At the PBEsol level, rhombohedral magnesium telluride (MgTe) (space group R3m) shows a lowest zone-center optical phonon frequency (negative if imaginary) of 33.18 1/cm, an average linear thermal expansion coefficient at 300 K of 4.122 10⁻⁶/K, a Grüneisen γ(300 K) of 0.386, a molar heat capacity at constant pressure and 300 K of 47.06 J/(mol K) and a S(298.15 K) of 77.24 J/(mol K). Experiment gives MgTe (hexagonal, P63mc) a standard entropy of 74.5 J/(mol K) (298 K).